DFT results

| compound | symmetry | functional | result |
|---|---|---|---|
| NaCuTiS3 | Pnma | HSE06 hybrid DFT | theoretical bandgap energy 1.0 eV |
| Rb2HgSe | Fm-3m | evGW0@r2SCAN | theoretical bandgap energy 3.2 eV |
| Ca2HgCl6 | C2/m | r2SCAN+rVV10 | mean Bader basin volume V_Bader of Ca 13.1 Å^3; mean Bader basin volume V_Bader of Hg 20.1 Å^3; mean Bader basin volume V_Bader of Cl 32.3 Å^3 |
| Ta4Ti3 | P6/mmm | RPA@r2SCAN | ΔEf 0.2 eV atom⁻¹ |